SevenNet-0 (machine-learned potential) predicts that Co$_{2}$IrLa (space group C2/m) has a unit cell volume of 146.2 Å³ and a number of formula units Z of 2.
r²SCAN+rVV10 gives AgBr$_{6}$Mg$_{2}$Rb (space group C2/c) a unit cell volume of 1332 Å³, a number of formula units Z of 4 and a volume per atom of 33.31 Å³.
LDA predicts that CdSiSeTe2 (space group R3m) has a unit cell volume (hexagonal axes) of 375.5 Å³ and a number of atoms in the cell of 15.
MACE-MPA-0 (machine-learned potential) predicts that CoCs$_{2}$Ni$_{2}$S$_{4}$ (space group Fmmm) (remark: doubtful: it relaxed to a cell whose proportions differ from the given one's by over 8%) has a unit cell volume of 963.8 Å³, a number of atoms in the cell of 36 and a volume per atom of 26.77 Å³.
PBE+D3(BJ) predicts that W2S3Se (space group Pmn21) has a unit cell volume of 216.7 Å³ and a number of formula units Z of 2.
rVV10 gives C$_{6}$H$_{2}$I$_{2}$N$_{2}$O (space group P2$_{1}$2$_{1}$2$_{1}$) a unit cell volume (Z = 4) of 811.3 Å³.
r²SCAN gives TiCrB4 (space group P6/mmm) a unit cell volume of 95.55 Å³ and a number of formula units Z of 2.
r²SCAN predicts that LaNbGe (space group P4/nmm) has a unit cell volume of 141.6 Å³ and a number of atoms in the cell of 6.
SCAN predicts that Pd$_{3}$Pt (space group P$\bar{6}$m2) has a unit cell volume of 59.09 Å³ and a number of formula units Z of 1.
OFR2 predicts that S$_{2}$V (space group P4$_{2}$/mnm) has a unit cell volume of 102.2 Å³ and a number of atoms in the cell of 6.
r²SCAN predicts that Ba2MgSn6 (space group P-3m1) has a unit cell volume (9 atoms) of 274.1 Å³.
rVV10 predicts that C34H42N6NiS4 (space group P-1) (remark: doubtful: the cell isn't fully relaxed) has a unit cell volume of 868.0 Å³ and a number of formula units Z of 1.
GGA-PBEsol gives Si$_{3}$U (space group Pm$\bar{3}$m) a unit cell volume of 63.20 Å³, a number of formula units Z of 1 and a volume per atom of 15.80 Å³.
r²SCAN gives AuCuInY (space group F$\bar{4}$3m) a unit cell volume (16 atoms) of 313.3 Å³.
LDA gives GeO2 (space group I41/amd) a unit cell volume (12 atoms) of 121.5 Å³.
PET-OMAD-S (machine-learned potential) gives As$_{2}$Au$_{2}$S$_{3}$Se$_{2}$Te (space group Cm) a unit cell volume (20 atoms) of 505.0 Å³.